DFT results

1. Tl2At3 (I41/amd, no. 141): PET-MAD-S 1.6 (machine-learned potential) conventional cell volume 863.0 Å³, number of atoms in the cell 20, volume per atom 43.15 Å³
2. TaPbP (P4/nmm, no. 129): r2SCAN+SOC unit cell volume (Z = 2) 121.2 Å³, volume per atom 20.20 Å³
3. Al5PAs4 (I-4m2, no. 119): PBEsol cell volume 446.8 Å³, number of formula units Z 2
4. strontium oxide (P63/mmc, no. 194): r2SCAN volume of the conventional unit cell (12 atoms) 205.3 Å³